Simulation summary

Within DFT-PBEsol, monoclinic RhCo (space group C2/m) (remark: another spin order may be lower) is found to have a magnetic moment of 2.15 μB/formula unit.

tetragonal Fe<sub>2</sub>Zn<sub>5</sub> (space group P4/mbm) was studied in DFT (r2SCAN), where its magnetic moment equals 0.00 μB/formula unit.

Sr2MnZnO2S2 (space group P3m1) was studied in DFT-PBEsol (remark: other calculations of this phase find no net moment), where its magnetic moment equals 5.00 μB/formula unit.

cubic YbZrF<sub>6</sub> (space group Fm-3m) was studied in PBE0, where its magnetic moment equals 0.00 μB/formula unit.

Within DFT (r2SCAN), trigonal SrEuCd<sub>2</sub>Sn<sub>2</sub> (space group P3m1) is found to have a magnetic moment of 0.00 μB/formula unit.

Within DFT (r2SCAN), orthorhombic K<sub>2</sub>AgAuO<sub>4</sub> (space group Immm) is found to have a magnetic moment of 0.00 μB/formula unit.

Within DFT (r2SCAN), monoclinic YSiBrF<sub>4</sub> (space group P2<sub>1</sub>/m) is found to have a magnetic moment of 0.00 μB/formula unit.

hexagonal Ag<sub>3</sub>CuHf<sub>2</sub>O<sub>6</sub> (space group P6<sub>3</sub>) was studied in DFT (r2SCAN), where its magnetic moment equals 0.00 μB/formula unit.

Within GAM, monoclinic CoNi<sub>2</sub> (space group C2/c) is found to have a magnetic moment of 3.17 μB/formula unit.

rhombohedral AuInO<sub>2</sub> (space group R-3m) was studied in DFT (r2SCAN), where its magnetic moment equals 0.00 μB/formula unit.

cadmoselite (cadmium selenide) was studied in HSEsol, where its magnetic moment equals 0.00 μB/formula unit.

rhombohedral Li<sub>5</sub>TlS<sub>4</sub> (space group R-3m) was studied in DFT (r2SCAN), where its magnetic moment equals 0.00 μB/formula unit.

monoclinic FeSbAs (space group P2/m) was studied in DFT (r2SCAN), where its magnetic moment equals 0.4 μB/formula unit.

Within hybrid DFT (HSE06), orthorhombic CoNiAgCu (space group Pmm2) (remark: another spin order may be lower) is found to have a magnetic moment of 2.74 μB/formula unit.

cubic MgNiP (space group F-43m) was studied in DFT (r2SCAN), where its magnetic moment equals 0.00 μB/formula unit.

Within r2SCAN+rVV10, trigonal KNaZn<sub>2</sub>P<sub>2</sub> (space group P-3m1) is found to have a magnetic moment of 0.00 μB/formula unit.